DFT results

We ran DFT (PBEsol) on hexagonal YB2 (#191) (using the ScB2 cell parameters) and found that its minimum optical phonon frequency ω_min at the Γ point (imaginary modes negative) is 470.8 cm-1.
We ran DFT (PBEsol) on tetragonal Mg2HgSeTe2 (#119) and found that its minimum optical phonon frequency ω_min at the Γ point (imaginary modes negative) is 28.58 cm-1.
When orthorhombic Ti2NbVN4 (#65) is calculated with PET-MAD-S 1.6 (machine-learned potential), the minimum optical phonon frequency ω_min at the Γ point (imaginary modes negative) is -203.6 cm-1.
We ran DFT (PBEsol) on trigonal Ga2AlP2As (#156) and found that its minimum optical phonon frequency ω_min at the Γ point (imaginary modes negative) is 66.69 cm-1.
When hexagonal MoCrS4 (#187) (-1.2% (0001) biaxial strain) is calculated with PBE+D3(BJ), the minimum optical phonon frequency ω_min at the Γ point (imaginary modes negative) is 38.88 cm-1.
When fluorite-type NbH2 (Fm-3m) (-2.4% uniaxial strain along [001]) is calculated with DFT (PBEsol), the minimum optical phonon frequency ω_min at the Γ point (imaginary modes negative) is 1114 cm-1, the ρ_ph(300 K) in the ab plane is 10.84 micro-ohm cm, the phonon-induced electrical resistivity in the c direction at 300 K is 13.13 micro-ohm cm, the EPC constant λ is 0.409 and the electronic mean free path at T = 300 K is 7.446 nm.
We ran DFT (PBEsol) on rhombohedral NaInO2 (#166) and found that its minimum optical phonon frequency ω_min at the Γ point (imaginary modes negative) is -113.8 cm-1.
We ran DFT (r2SCAN) on a sheet of WTeSe and found that its minimum optical phonon frequency ω_min at the Γ point (imaginary modes negative) is 81.74 cm-1.